DFT results

Within r2SCAN, S4Sc3 (space group C2/m, no. 12) (remark: without LO-TO splitting) is found to have a top optical phonon of 347 cm⁻¹. ZrTe5 (zirconium pentatelluride) (space group Cm, no. 8) was studied in HSE06 + spin-orbit coupling, where its undoped Seebeck coefficient (best conducting, 300 K) equals 47 μV/K, its undoped Seebeck coefficient (best conducting, 600 K) equals 54 μV/K, its undoped Seebeck coefficient (best conducting, 900 K) equals 41 μV/K, its undoped Seebeck coefficient (second, 300 K) equals 147 μV/K, its undoped Seebeck coefficient (second, 600 K) equals 33 μV/K and its undoped Seebeck coefficient (second, 900 K) equals 20 μV/K. Within r2SCAN+rVV10, ordered Sn2SbTe0.5Se0.5 (space group Fmm2, no. 42) is found to have a band centre from the Fermi level (filled shells, Sb 5p) of -3.00 eV, an electrons per atom (filled shells, Te 5s) of 1.8, a band centre from the Fermi level (filled shells, Te 5s) of -11.79 eV, an electrons per atom (filled shells, Te 5p) of 4.2, a band centre from the Fermi level (filled shells, Te 5p) of -3.37 eV and an electrons per atom (filled shells, Se 4p) of 4.5. Within r2SCAN, a MoP contact on GaN(000-1) is found to have an interface energy of 1.21 J/m². Within Boltzmann equation in r2SCAN, 27R-carborundum (space group R3m, no. 160) is found to have a share of the lattice thermal conductivity that is tunnelling between modes at 300 K by the Boltzmann equation in r2SCAN of 0.38 %, a ratio of the best direction's lattice thermal conductivity to the worst's at 300 K by the Boltzmann equation in r2SCAN of 1.32, a lattice thermal conductivity in its worst direction at 300 K by the Boltzmann equation in r2SCAN of 302.85 W/(m K), a mean width of the phonons, as a share of their frequency, at 300 K by the Boltzmann equation in r2SCAN of 0.13 % and a mean lattice thermal conductivity in r2SCAN at 300 K of 366.9 W/(m K). In experiments on SiC (α, P63mc), the thermal conductivity is 490 W/(m K) (300 K). InLiO6Si2 clinopyroxene was studied in r2SCAN, where its elastic constant (C11) equals 156 GPa, its elastic constant (C12) equals 83.3 GPa, its elastic constant (C13) equals 58.3 GPa, its elastic constant (C22) equals 159 GPa, its elastic constant (C23) equals 85.6 GPa and its elastic constant (C33) equals 283 GPa. ordered CuSn0.5Si0.5As2 (space group I-42m, no. 121) was studied in r2SCAN, where its energy of formation equals -0.05 eV per atom. Within r2SCAN, SrMn2B6 (space group Immm) is found to have a volume of 9.6 Å³ per atom. Within r2SCAN+rVV10, hexagonal MoSe2(0001) on top of orthorhombic Ca3GeO(110) is found to have a work of separation of 0.635 J/m², a shortest distance across of 2.67 Å and an interface dipole of 1.67 eV. Within r2SCAN, Bi2CaO5 (space group P2_1/c, no. 14) is found to have an energy above hull of 118 meV/atom, a cohesive energy of 4.17 eV/atom, a density of 6.12 g/cm³ and a formation energy with spin-orbit coupling of -1.453 eV/atom. Within PET-OMat-S (machine-learned potential), C3Hf2W2 (space group C2/m, no. 12) is found to have a bulk modulus of 231 GPa. TiNbC (space group P-3m1) (2 + 2 superlattice) was studied in PBEsol, where its theoretical band gap equals 0.00 eV.